First-principles data

formula & space group & method & result \\
\hline
H4GeNCl3 & R3 & r2SCAN+rVV10 & cell volume (hexagonal axes) 461.7 Å³; number of atoms in the cell 27 \\
InAlN$_2$ & Pna2$_1$ & r2SCAN meta-GGA & cell volume 203.5 Å³; number of formula units Z 4; volume per atom 12.72 Å³ \\
Nb4Cr3Cu3 & P-3m1 & r2SCAN meta-GGA & cell volume (80 atoms) 1178 Å³; volume per atom 14.73 Å³ \\
TiMnRhGe & F$\bar{4}$3m & MACE-MPA-0 (machine-learned potential) & cell volume 219.0 Å³; number of atoms in the cell 16 \\